According to r2SCAN, Pd15P2 in R-3, No. 148 has a net spin moment of 0.00 μB/atom.
At the revPBE+D3 level, B19 TiPt in Pmma shows a net spin moment of 0.00 μB/atom.
According to r2SCAN, Sc4CoAs in P4/mcc, No. 124 has a net spin moment of 0.00 μB/atom.
At the r2SCAN+rVV10 level, InAlNbSe5 in P1, No. 1 shows a net spin moment of 0.00 μB/atom.
At the PBEsol level, CoPdNi3 in Imm2, No. 44 (uniaxial [001] strain of -1.2%) shows a net spin moment of 0.80 μB/atom.
At the LDA level, NpNi2Ge2 in P4/mmm, No. 123 (uniaxial [001] strain of +1.5%) shows a net spin moment of 0.01 μB/atom.
According to r2SCAN, Ba4TiIr3O12 in R-3m, No. 166 has a net spin moment of 0.03 μB/atom.
According to r2SCAN, Nb2RuIrO8 in Imm2 (+1.5% biaxial strain in the (001) plane, other dimensions held) has a net spin moment of 0.08 μB/atom.
At the LDA+U level, VGaF6 in R-3 (+0.75% biaxial strain in the (0001) plane) shows a net spin moment of 0.25 μB/atom.
According to r2SCAN+rVV10, Ba3SrAs3 in P2_13, No. 198 has a net spin moment of 0.03 μB/atom.
According to r2SCAN+U, TiTa2O6 in P4_2/mnm, No. 136 has a net spin moment of 0.00 μB/atom.
According to r2SCAN+SOC, LiRuP2O6 in R3, No. 146 has a net spin moment of 0.10 μB/atom.